{"formula": "ordered Ge0.125Si0.875", "sg": "No. 215", "xc": "r2SCAN", "electronic band gap at 300 K from the r2SCAN meta-GGA [eV]": 0.50}